Calculated properties

PBEsol gives Pb2Si3C2Ge3 (R3m) a cell volume (hexagonal axes, 30 atoms) of 578.5 Å³.
SevenNet-l3i5 (machine-learned potential) predicts that Zr4C2SO (C2/m) has a cell volume of 229.2 Å³ and a number of formula units Z of 2.
r2SCAN predicts that LuYTa2O8 (C2) has a cell volume V of 290.2 Å³ and a number of atoms in the cell of 24.
r2SCAN+U predicts that CaYMo2O6 (Pm) has a conventional cell volume (Z = 2) of 245.2 Å³.
r2SCAN gives Li2Mn4CdP4 (Pmm2) a unit cell volume of 204.2 Å³ and a number of atoms in the cell of 11.
r2SCAN predicts that Cs2AuBr7 (I4/mmm) has a conventional cell volume (20 atoms) of 753.7 Å³.
PBEsol predicts that LaLuS2 (P4/mmm) has a unit cell volume of 87.27 Å³ and a number of atoms in the cell of 4.
r2SCAN gives LiHS (lithium hydrosulfide) (Ama2) a unit cell volume (Z = 4) of 188.6 Å³.
vdW-DF2 gives CaTaVO6 (Cm) a volume of the conventional unit cell of 249.6 Å³ and a number of formula units Z of 2.
PET-OMat-S (machine-learned potential) gives InGaSe3 (Cc) a cell volume of 572.8 Å³ and a number of atoms in the cell of 20.
HSE12s gives SrAuSn2Si (I4mm) a volume of the conventional unit cell of 245.8 Å³ and a number of formula units Z of 2.
r2SCAN predicts that NiRuSb6 (C2/m) has a unit cell volume (32 atoms) of 786.2 Å³ and a volume per atom of 24.57 Å³.
PET-OMat-S+D3(BJ) (machine-learned potential) predicts that Sr2OI2 (Ibam) has a cell volume of 624.8 Å³, a number of formula units Z of 4 and a volume per atom of 31.24 Å³.
HSE06 predicts that KMoPO5Cl (P4/nmm) has a volume of the conventional unit cell (18 atoms) of 309.4 Å³ and a volume per atom of 17.19 Å³.
PET-OMAD-S (machine-learned potential) gives Cd2Zn4S5Te (P3) a cell volume V (Z = 1) of 266.8 Å³ and a volume per atom of 22.24 Å³.
PET-OMat-S+D3(BJ) (machine-learned potential) predicts that Bi2Sb2S2Te3Se (Cm) has a unit cell volume of 587.2 Å³, a number of formula units Z of 2 and a volume per atom of 29.36 Å³.
HSE12s gives CdAu5Ag2 (Immm) a cell volume V of 286.2 Å³, a number of atoms in the cell of 16 and a volume per atom of 17.89 Å³.
r2SCAN predicts that Ba2NpNbO6 (C2/m) has a volume of the conventional unit cell (20 atoms) of 314.8 Å³ and a volume per atom of 15.74 Å³.
HSE06 gives β1-Cu3Al (Fm-3m) a unit cell volume (16 atoms) of 199.8 Å³.
Stillinger-Weber (force field) gives CdZnSSe (P63mc) a conventional cell volume of 190.6 Å³, a number of atoms in the cell of 8 and a volume per atom of 23.82 Å³.
PBEsol predicts that InRuGa (Cmcm) has a unit cell volume of 194.0 Å³ and a number of atoms in the cell of 12.
PBEsol gives Bi2TeO6 (Aea2) a volume of the unit cell (Z = 4) of 487.0 Å³ and a volume per atom of 13.53 Å³.
r2SCAN predicts that ScZr2Zn6 (P6/mmm) has a volume of the unit cell of 153.3 Å³ and a number of atoms in the cell of 9.
r2SCAN predicts that Au2InSn2Si3 (C2/m) has a volume of the unit cell (Z = 8) of 1442 Å³.